Simulation summary

scheelite SrWO4 (I41/a)
functional: derived from r2SCAN and from AFQMC on cohesion (with the RPA's size correction)
cohesive energy by AFQMC per volume: 0.4374 eV/Å³